Simulation summary

r2SCAN+rVV10 predicts that triclinic AgAsRb₂S₄ (P1̄) has a r.m.s. amplitude of vibration of rubidium parallel to the a axis at 298 K of 0.171 Å, a Rb rms displacement from equilibrium along b, ⟨u_b²⟩^(1/2), at 298 K of 0.172 Å, a Rb c-axis RMS displacement at 298 K of 0.182 Å, a r.m.s. amplitude of vibration of silver parallel to the a axis at 298 K of 0.180 Å, an Ag rms displacement from equilibrium along b, ⟨u_b²⟩^(1/2), at 298 K of 0.225 Å and an Ag c-axis RMS displacement at 298 K of 0.157 Å.
r2SCAN predicts that tetragonal barium cadmium germanide BaCd₂Ge₂ (I4/mmm) has a Ba c-axis RMS displacement at 298 K of 0.118 Å, a u_rms of Ba perpendicular to c at 298 K of 0.106 Å, a Cd c-axis RMS displacement at 298 K of 0.117 Å, a u_rms of Cd perpendicular to c at 298 K of 0.123 Å, a Ge c-axis RMS displacement at 298 K of 0.099 Å and a u_rms of Ge perpendicular to c at 298 K of 0.117 Å.
r2SCAN gives monoclinic AlBLi₂O₄ (P2₁/c) a r.m.s. amplitude of vibration of boron parallel to the a axis at 298 K of 0.084 Å, a B rms displacement from equilibrium along b, ⟨u_b²⟩^(1/2), at 298 K of 0.078 Å, a B c-axis RMS displacement at 298 K of 0.081 Å, a r.m.s. amplitude of vibration of oxygen parallel to the a axis at 298 K of 0.101 Å, an O rms displacement from equilibrium along b, ⟨u_b²⟩^(1/2), at 298 K of 0.086 Å and an O c-axis RMS displacement at 298 K of 0.095 Å.
r2SCAN gives orthorhombic Li₂NO₂P (Cmc2₁) a r.m.s. amplitude of vibration of lithium parallel to the a axis at 298 K of 0.099 Å, a Li rms displacement from equilibrium along b, ⟨u_b²⟩^(1/2), at 298 K of 0.097 Å, a Li c-axis RMS displacement at 298 K of 0.108 Å, a r.m.s. amplitude of vibration of phosphorus parallel to the a axis at 298 K of 0.065 Å, a P rms displacement from equilibrium along b, ⟨u_b²⟩^(1/2), at 298 K of 0.060 Å and a P c-axis RMS displacement at 298 K of 0.056 Å.
r2SCAN+rVV10 gives tetragonal magnesium mercury zinc selenide Mg₂HgZn₂Se₅ (I4̄m2) a Se c-axis RMS displacement at 298 K of 0.112 Å and a u_rms of Se perpendicular to c at 298 K of 0.115 Å.
r2SCAN+rVV10 predicts that tetragonal cesium potassium calcium antimonide CsKCa₂Sb₂ (P4mm) has a Sb c-axis RMS displacement at 298 K of 0.136 Å and a u_rms of Sb perpendicular to c at 298 K of 0.126 Å.
r2SCAN gives YMgCrS4 (Imma) a r.m.s. amplitude of vibration of yttrium parallel to the a axis at 298 K of 0.105 Å, an Y rms displacement from equilibrium along b, ⟨u_b²⟩^(1/2), at 298 K of 0.089 Å, an Y c-axis RMS displacement at 298 K of 0.102 Å, a r.m.s. amplitude of vibration of magnesium parallel to the a axis at 298 K of 0.096 Å, a Mg rms displacement from equilibrium along b, ⟨u_b²⟩^(1/2), at 298 K of 0.109 Å and a Mg c-axis RMS displacement at 298 K of 0.099 Å.
r2SCAN+U gives orthorhombic CrAsO₄ (chromium arsenate) (Imma) a r.m.s. amplitude of vibration of chromium parallel to the a axis at 298 K of 0.063 Å, a Cr rms displacement from equilibrium along b, ⟨u_b²⟩^(1/2), at 298 K of 0.058 Å, a Cr c-axis RMS displacement at 298 K of 0.063 Å, a r.m.s. amplitude of vibration of arsenic parallel to the a axis at 298 K of 0.069 Å, an As rms displacement from equilibrium along b, ⟨u_b²⟩^(1/2), at 298 K of 0.058 Å and an As c-axis RMS displacement at 298 K of 0.061 Å.
r2SCAN+U predicts that Cr2MoSiO6 (P1) has a r.m.s. amplitude of vibration of silicon parallel to the a axis at 298 K of 0.055 Å, a Si rms displacement from equilibrium along b, ⟨u_b²⟩^(1/2), at 298 K of 0.057 Å, a Si c-axis RMS displacement at 298 K of 0.055 Å, a r.m.s. amplitude of vibration of oxygen parallel to the a axis at 298 K of 0.065 Å, an O rms displacement from equilibrium along b, ⟨u_b²⟩^(1/2), at 298 K of 0.065 Å and an O c-axis RMS displacement at 298 K of 0.068 Å.
r2SCAN+U gives rhombohedral lanthanum molybdenum oxide La₇Mo₇O₃₀ (R3̄) a La c-axis RMS displacement at 298 K of 0.078 Å, a u_rms of La perpendicular to c at 298 K of 0.081 Å, a Mo c-axis RMS displacement at 298 K of 0.060 Å, a u_rms of Mo perpendicular to c at 298 K of 0.066 Å, an O c-axis RMS displacement at 298 K of 0.089 Å and a u_rms of O perpendicular to c at 298 K of 0.093 Å.
r2SCAN+U predicts that orthorhombic BaMn₃O₁₂P₃ (Imma) has a r.m.s. amplitude of vibration of barium parallel to the a axis at 298 K of 0.089 Å, a Ba rms displacement from equilibrium along b, ⟨u_b²⟩^(1/2), at 298 K of 0.103 Å, a Ba c-axis RMS displacement at 298 K of 0.074 Å, a r.m.s. amplitude of vibration of manganese parallel to the a axis at 298 K of 0.081 Å, a Mn rms displacement from equilibrium along b, ⟨u_b²⟩^(1/2), at 298 K of 0.075 Å and a Mn c-axis RMS displacement at 298 K of 0.085 Å.
r2SCAN+U gives orthorhombic FeLiO₁₀Se₄ (Pnc2) a r.m.s. amplitude of vibration of selenium parallel to the a axis at 298 K of 0.094 Å, a Se rms displacement from equilibrium along b, ⟨u_b²⟩^(1/2), at 298 K of 0.080 Å, a Se c-axis RMS displacement at 298 K of 0.085 Å, a r.m.s. amplitude of vibration of oxygen parallel to the a axis at 298 K of 0.122 Å, an O rms displacement from equilibrium along b, ⟨u_b²⟩^(1/2), at 298 K of 0.112 Å and an O c-axis RMS displacement at 298 K of 0.101 Å.
r2SCAN+rVV10 predicts that orthorhombic gallium bismuth arsenide Ga₄BiAs₃ (Amm2) has a r.m.s. amplitude of vibration of gallium parallel to the a axis at 298 K of 0.104 Å, a Ga rms displacement from equilibrium along b, ⟨u_b²⟩^(1/2), at 298 K of 0.103 Å, a Ga c-axis RMS displacement at 298 K of 0.102 Å, a r.m.s. amplitude of vibration of bismuth parallel to the a axis at 298 K of 0.110 Å, a Bi rms displacement from equilibrium along b, ⟨u_b²⟩^(1/2), at 298 K of 0.100 Å and a Bi c-axis RMS displacement at 298 K of 0.098 Å.
r2SCAN gives α-triphosphorus pentanitride (C2/c) a r.m.s. amplitude of vibration of phosphorus parallel to the a axis at 298 K of 0.054 Å, a P rms displacement from equilibrium along b, ⟨u_b²⟩^(1/2), at 298 K of 0.061 Å, a P c-axis RMS displacement at 298 K of 0.054 Å, a r.m.s. amplitude of vibration of nitrogen parallel to the a axis at 298 K of 0.083 Å, a N rms displacement from equilibrium along b, ⟨u_b²⟩^(1/2), at 298 K of 0.095 Å and a N c-axis RMS displacement at 298 K of 0.088 Å.